{"compound": "Sc4Ir7Ge6", "space_group": "Im-3m", "system": "(111) surface, ending in 3 Ge over Sc4Ir6", "method": "r2SCAN meta-GGA", "work function [eV]": 4.56}